DFT results

At the r2SCAN with HSE06 band edges level, V vacancy in Zn4V2O9 (P21) (site 2a at 0.14 0.17 0.0) (remark: further charges may be stable) shows a (1+/0) donor level above the valence band of 1.47 eV, a (1+/0) donor level below the conduction band of 2.52 eV, a (0/1-) acceptor level above the valence band of 2.09 eV, a (0/1-) acceptor level below the conduction band of 1.90 eV, a (1-/2-) double acceptor level above the valence band of 2.25 eV and a (1-/2-) double acceptor level below the conduction band of 1.75 eV. According to r2SCAN+U, monoclinic MnSn(PO4)2 (P21/m, No. 11) has a stiffness coefficient c44 of 40.7 GPa, a stiffness coefficient c55 of 38.1 GPa, a stiffness coefficient c66 of 28.7 GPa, a stiffness coefficient c15 of 1.9 GPa, a stiffness coefficient c25 of -3.8 GPa and a stiffness coefficient c35 of 17.6 GPa. At the r2SCAN with spin–orbit coupling level, trigonal CsKPbCl6 (P312, No. 149) shows a spin splitting of the valence band of 16 meV and a magnitude of the conduction-band spin splitting of 0.00 meV. According to PBEsol, TaRh2Al (P4/mmm) has a volume per atom of 14 Å3/atom. At the r2SCAN level, orthorhombic Sc4ZnSnO (Cmcm, No. 63) shows an interband ε2 at 0.5 eV of 21, an interband ε2 at 0.75 eV of 40, an interband ε2 at 1 eV of 40, an interband ε2 at 1.25 eV of 31, an interband ε2 at 1.5 eV of 20 and an interband ε2 at 2 eV of 15. According to r2SCAN+rVV10, monoclinic Na7Al2Sb5 (P21/m, No. 11) has an energy offset between the first and second valence bands of 0.28 eV. According to PBEsol, the tetragonal TiPd3(100) surface (I4/mmm, No. 139) (5.8 Å film) has a γ_surf of 2.2 J/m². At the r2SCAN+rVV10 level, RaAgAmSe3 (Cmcm) shows an EF-referenced center of mass of the occupied Se 4p partial DOS of -2.41 eV.